dolomite CaMgC2O6 (space group R-3, no. 148), at 9 GPa; DFT-PBEsol; lattice parameter a: 4.748 Å; length of lattice vector c: 15.05 Å; volumetric mass density: 3.128 g/cm3; mean nearest-neighbor separation: 1.461 Å; minimum first-shell distance around Ca: 2.298 Å; maximum first-shell bond length around calcium: 2.298 Å; vs lab value: CaMgC2O6 (dolomite, R-3) at ambient pressure: a = 4.808, c = 16.01 Å (299 K, X-ray diffraction), density = 2.8 g/cm³ (average for mineral)
rhombohedral LiFeO3 (space group R3c, no. 161); r2SCAN+U; largest local moment: 2.71 μ_B; μ0M: 0.80 T; min(E_non-FM) − EFM: 14 meV per magnetic atom
trigonal TiTaCN (space group P3m1, no. 156); DFT-r2SCAN; formation energy per atom: -1.18 eV per atom
tetragonal Rb2BeCo2O4 (space group P42/nnm, no. 134); DFT-r2SCAN; largest local moment: 2.33 μ_B; μ0M: 0.00 T; min(E_non-FM) − EFM: -84 meV per magnetic atom